- Ba3Lu4O9 [R32]: DFT-r2SCAN volume of the conventional unit cell (hexagonal axes) 775.7 Å³, number of atoms in the cell 48
- Ir2ZnAl [Fm-3m]: r2SCAN+SOC volume of the conventional unit cell (16 atoms) 215.0 Å³, volume per atom 13.44 Å³
- Mn4SbAs3 [P-6m2]: r2SCAN+rVV10 unit cell volume 145.1 Å³, number of formula units Z 1
- CoGeSb [No. 61]: DFT-PBE unit cell volume (Z = 8) 429.8 Å³
- LaSb<sub>2</sub>O<sub>4</sub>Cl [No. 123]: DFT-HSE06 cell volume V 132.4 Å³, number of formula units Z 1
- BiIn<sub>2</sub>Al<sub>2</sub>AsSb<sub>2</sub> [No. 42]: DFT-r2SCAN unit cell volume (Z = 4) 993.3 Å³
- Ba4MgSe5 [R-3m]: SevenNet-l3i5 (machine-learned potential) unit cell volume (hexagonal axes, 30 atoms) 1002 Å³
- In2SnAs [P63/mmc]: DFT-r2SCAN unit cell volume 206.3 Å³, number of formula units Z 2
- Al<sub>2</sub>ZnRh [No. 119]: DFT-r2SCAN unit cell volume (Z = 2) 111.0 Å³
- TaK<sub>3</sub>Sb<sub>2</sub>O<sub>9</sub> [No. 164]: DFT (LDA) unit cell volume (15 atoms) 182.6 Å³
- CuAuCaSi<sub>2</sub> [No. 22]: mBEEF volume of the unit cell 346.5 Å³, number of formula units Z 4, volume per atom 17.33 Å³
- Al<sub>2</sub>Mg<sub>4</sub>Te<sub>7</sub> [No. 4]: DFT-r2SCAN cell volume 872.0 Å³, number of formula units Z 2
- Co2MoAl [P4/mmm]: DFT-r2SCAN cell volume V (4 atoms) 49.44 Å³
- NpAuN [No. 129]: DFT-r2SCAN unit-cell volume 108.9 Å³, number of atoms in the cell 6
- InPd<sub>2</sub>Ca<sub>2</sub> [No. 15]: r2SCAN+rVV10 cell volume (20 atoms) 451.6 Å³
- ordered IrAl<sub>0.5</sub>In<sub>0.5</sub>O<sub>4</sub> [No. 2]: DFT-PBEsol volume of the conventional unit cell (12 atoms) 129.6 Å³, volume per atom 10.80 Å³